{"formula": "Li5PS", "sg": "P4/mmm", "xc": "r²SCAN", "unit cell volume (Z = 1) [Å³]": 98.98, "volume per atom [Å³]": 14.14}